As12 Cd7 Ni1 P4 Si8 (P1, triclinic) by B3LYP → cell volume 761.0 Å³, number of atoms in the cell 32
K3 S6 U2 Zr1 (C2/m, monoclinic) by r²SCAN+rVV10 → cell volume V (Z = 2) 602.4 Å³
hcp Ho by r²SCAN+D3 → unit cell volume 62.06 Å³, number of atoms in the cell 2
Al1 As2 Y1 (P3m1, trigonal) by MACE-MPA-0 (machine-learned potential) → unit cell volume 114.1 Å³, number of atoms in the cell 4
B1 In1 N1 P1 (P3m1, trigonal) by DFT (PBEsol) → unit cell volume 54.83 Å³, number of atoms in the cell 4
Al5 Cd1 Sr4 (Amm2, orthorhombic) by DFT (PBEsol) → unit cell volume (20 atoms) 568.7 Å³, volume per atom 28.43 Å³
W5Si3-type V5Si3 by r²SCAN+rVV10 → volume of the conventional unit cell 408.3 Å³, number of atoms in the cell 32
K2 O6 Ru1 Ta1 (Fm-3m, cubic) by TM (remark: not the ground state; doubtful: the cells may be in different spin or electronic states, so their differences needn't come from the stated change) → unit cell volume (40 atoms) 493.0 Å³
Co1 Ge1 Nb1 (Pnma, orthorhombic) by DFT (PBEsol) → unit cell volume 164.7 Å³, number of atoms in the cell 12
Ge4 S3 Se1 (P-1, triclinic) by r²SCAN+rVV10 → unit-cell volume 348.2 Å³, number of formula units Z 2
Ag3 Ba1 Se3 (P6_3/m, hexagonal) by r²SCAN+rVV10 → volume of the conventional unit cell (14 atoms) 403.8 Å³
Ba1 Bi1 I1 O2 (Cmcm, orthorhombic) by r²SCANh → unit cell volume 508.4 Å³, number of atoms in the cell 20, volume per atom 25.42 Å³
Bi2 Co1 Hf4 (I4/mcm, tetragonal) by PET-OMat-S (machine-learned potential) → unit-cell volume (28 atoms) 637.6 Å³, volume per atom 22.77 Å³
N5 Sc4 Y1 (I4/m, tetragonal) by DFT (PBEsol) → unit-cell volume 236.1 Å³, number of atoms in the cell 20, volume per atom 11.80 Å³
Al4 As3 N1 (Pm-3m, cubic) by DFT (PBEsol) → cell volume (Z = 1) 127.9 Å³
Ac2 Np1 O8 U1 (P-1, triclinic) by r2SCAN meta-GGA → cell volume 182.2 Å³, number of formula units Z 1
HfSiC2 (P63mc) by DFT (PBEsol) → unit cell volume 103.5 Å³, number of formula units Z 2, volume per atom 12.94 Å³
perovskite CdTiO3 (Pnma, orthorhombic) by r2SCAN meta-GGA → conventional cell volume 219.5 Å³, number of formula units Z 4
Na1 O8 Sb1 W2 (I-4, tetragonal) by r²SCAN0 → unit cell volume (Z = 2) 301.4 Å³
PbS2 (I4/mcm) by r2SCAN meta-GGA → volume of the unit cell 285.8 Å³, number of formula units Z 4, volume per atom 23.82 Å³
BaTeWO6 (P3) by r2SCAN meta-GGA → volume of the unit cell 146.6 Å³, number of formula units Z 1
I3 Nb1 (P6_3/mcm, hexagonal) by r2SCAN meta-GGA → unit cell volume (Z = 2) 317.5 Å³, volume per atom 39.69 Å³
zircon-type LuAsO4 by PET-OMAD-S (machine-learned potential) → cell volume V 313.3 Å³, number of atoms in the cell 24
weberite-type Sm3NbO7 (Cmcm, orthorhombic) by r2SCAN meta-GGA → unit cell volume 608.5 Å³, number of formula units Z 4, volume per atom 13.83 Å³
Ag40 Au15 Pd1 (P1, triclinic) by r2SCAN meta-GGA → cell volume (Z = 1) 969.9 Å³, volume per atom 17.32 Å³
As3 Ba2 Pt4 Sn1 (P-4m2, tetragonal) by r2SCAN meta-GGA → conventional cell volume 218.2 Å³, number of formula units Z 1
Ni1 O6 Po1 Ra2 (Fm-3m, cubic) by r²SCAN+U → cell volume V 590.4 Å³, number of atoms in the cell 40
Cl2 I1 Li1 (R-3m, rhombohedral) by MACE-MPA-0 (machine-learned potential) → volume of the conventional unit cell (hexagonal axes) 398.5 Å³, number of atoms in the cell 12
Rb2HfSe3 (C2/m) by r²SCAN+rVV10 → unit cell volume 723.4 Å³, number of atoms in the cell 24
Al7 Cu3 Ni4 (P3m1, trigonal) by DFT (PBEsol) → unit cell volume 185.2 Å³, number of atoms in the cell 14
O6 Os1 Yb2 Zn1 (C2/m, monoclinic) by r2SCAN meta-GGA → volume of the unit cell 234.0 Å³, number of atoms in the cell 20
Ag1 Ga1 S2 (R3m, rhombohedral) by DFT (PBE) → unit-cell volume (hexagonal axes) 235.2 Å³, number of atoms in the cell 12